Simulation summary

Within PBEsol, Sr₂CaBi₂ in Cmc2₁, no. 36 (+2% equibiaxial strain in (001)) is found to have a maximum distance from Bi to its first-shell neighbors of 3.685 Å and an out-of-plane strain normal to (001) of -3.544 %.